Computed values

r2SCAN run on Pu2SeF4 (space group R-3m) finished: energy of formation = -3.7 eV per atom
r2SCAN run on MgCrIr2 (space group P4/mmm) finished: shear modulus = 109 GPa, Young's modulus = 276 GPa, Poisson ratio = 0.26, density = 13.5 g/cm³, hydrostatic bulk modulus = 193 GPa, universal anisotropy index = 0.81
r2SCAN run on monoclinic Zr4Co2In3Ga2 (space group P2/m) finished: largest spin moment within a sphere = 1.02 μB
r2SCAN run on orthorhombic Ir2AgZn3 (space group Cmmm) finished: shear modulus = 71.6 GPa, Young's modulus = 190 GPa, Poisson ratio = 0.33, density = 13.6 g/cm³, hydrostatic bulk modulus = 183 GPa, universal anisotropy index = 1.1